Computed values

tetragonal intermetallic TaCo₂Cu (P4/mmm) by DFT (LDA) → lowest optical phonon at the zone centre (negative if imaginary) 154.3 cm⁻¹
CrB-type TaB, +3% shear strain between [100] and [010] by DFT-r2SCAN → lowest optical phonon at the zone centre (negative if imaginary) 169.0 cm⁻¹
monoclinic H₂HgF₄ (C2/m), at 6 GPa by rVV10 → lowest optical phonon at the zone centre (negative if imaginary) 101.0 cm⁻¹
trigonal MgPb₇SSe₇ (P3m1) by PET-MAD-S 1.6 (machine-learned potential) (remark: doubtful: the cells may differ in a second way, such as a distortion that only some of them made, so their differences needn't come from the stated change) → lowest optical phonon at the zone centre (negative if imaginary) 16.94 cm⁻¹
HgPb3S2Se2 (Pmm2) by BEEF-vdW → lowest optical phonon at the zone centre (negative if imaginary) -45.45 cm⁻¹
hexagonal yttrium silver gold telluride (Y₂AgAuTe) (P6̄m2) by DFT-HSE06 → lowest optical phonon at the zone centre (negative if imaginary) 46.51 cm⁻¹
orthorhombic ScTaN₂O (Pmc2₁) by DFT-PBEsol → lowest optical phonon at the zone centre (negative if imaginary) 80.24 cm⁻¹, mean electronic relative permittivity 8.933, long-wavelength refractive index (mean over directions) 2.989
tetragonal intermetallic NiPdIn₄ (P4/mmm) by PET-OMat-S (machine-learned potential) → lowest optical phonon at the zone centre (negative if imaginary) 77.30 cm⁻¹
Mg2Si2PSbAs2 (C2), +3% biaxial strain in the (001) plane, other dimensions held by DFT-PBEsol → lowest optical phonon at the zone centre (negative if imaginary) 73.64 cm⁻¹
monoclinic intermetallic NbRh (P2/m) by DFT-PBEsol → lowest optical phonon at the zone centre (negative if imaginary) 81.09 cm⁻¹
tetragonal potassium indium sulfide (KInS₂) (I4̄m2) by DFT-PBEsol → lowest optical phonon at the zone centre (negative if imaginary) 75.69 cm⁻¹, mean electronic relative permittivity 4.992, mean lattice thermal conductivity at 300 K 2.363 W/(m K), lattice thermal conductivity across the c axis at 300 K 3.034 W/(m K), lattice thermal conductivity along the c axis at 300 K 1.021 W/(m K), mean lattice thermal conductivity at 300 K with a single isotope of each element 2.375 W/(m K)
tetragonal intermetallic MgSc₄Zr (P4/mmm) by DFT-PBEsol → lowest optical phonon at the zone centre (negative if imaginary) 83.27 cm⁻¹, resistivity from phonons at 300 K (in the basal plane) 54.34 μΩ cm, resistivity from phonons at 300 K (along c) 114.4 μΩ cm, electron-phonon coupling constant λ 0.474, electrons' mean free path at 300 K 2.484 nm
CaCd2ZnS4 (R3m) by DFT-r2SCAN → lowest optical phonon at the zone centre (negative if imaginary) 23.26 cm⁻¹
L12 VRh₃, +0.75% uniaxial strain along [111] by HSE12 → lowest optical phonon at the zone centre (negative if imaginary) 109.3 cm⁻¹
monoclinic Ag₂ZnSiO₄ (Pc), +3% biaxial strain in the (001) plane by DFT-r2SCAN → lowest optical phonon at the zone centre (negative if imaginary) 42.78 cm⁻¹
CrGe (P213) by DFT-HSE06 (remark: doubtful) → lowest optical phonon at the zone centre (negative if imaginary) -42.96 cm⁻¹
orthorhombic scandium gallium phosphide (Sc₂GaP) (Cmcm) by DFT-PBEsol → lowest optical phonon at the zone centre (negative if imaginary) 78.67 cm⁻¹
trigonal indium sulfide (In₂S) (P3̄m1) by PET-OMAD-S (machine-learned potential) → lowest optical phonon at the zone centre (negative if imaginary) 85.42 cm⁻¹
orthorhombic ordered Cs₀.₅Rb₀.₅Se (Pmc2₁) by DFT-PBEsol → lowest optical phonon at the zone centre (negative if imaginary) 32.79 cm⁻¹, mean electronic relative permittivity 4.786, long-wavelength refractive index (mean over directions) 2.188
orthorhombic LiTiNO (Pmmn) by MACE-MPA-0+D3(BJ) (machine-learned potential) → lowest optical phonon at the zone centre (negative if imaginary) 93.67 cm⁻¹
monoclinic ordered Cd₀.₂₅Hg₀.₂₅Zn₀.₅S (Cm), at 2 GPa by SevenNet-0 (machine-learned potential) → lowest optical phonon at the zone centre (negative if imaginary) 34.24 cm⁻¹
orthorhombic intermetallic HfIrCu (Cmcm) by DFT-HSE06 → lowest optical phonon at the zone centre (negative if imaginary) 82.83 cm⁻¹
monoclinic ordered Si₂.₅Ge₀.₅C₂ (Cm) by PET-OMAD-S (machine-learned potential) → lowest optical phonon at the zone centre (negative if imaginary) 134.6 cm⁻¹
rhombohedral intermetallic Ir₄Fe (R3̄m) by DFT-r2SCAN → lowest optical phonon at the zone centre (negative if imaginary) 60.21 cm⁻¹